Calculated properties

According to a photodiode's simulation (drift-diffusion from r2SCAN and HSE06, with an input set by hand), wurtzite-derived zinc silicon nitride (wavelength: 248, thickness: 2000, diameter: 80, bias: 5, gap: HSE06, bands: semilocal, electron mobility: 10000) (remark: with an input set by hand; for evenly absorbed light, since the calculation absorbs none) has a photodiode f_3dB of 4.56 GHz and a photocurrent density at saturation of 708.3 A/cm².
According to a photodiode's simulation (drift-diffusion, with HSE06's gap and AMSET on r2SCAN's bands), PbB4O7 (Pmn21) (remark: for evenly absorbed light, since the calculation absorbs none) has a photodiode f_3dB of 2.89 GHz and a photocurrent density at saturation of 2780.8 A/cm².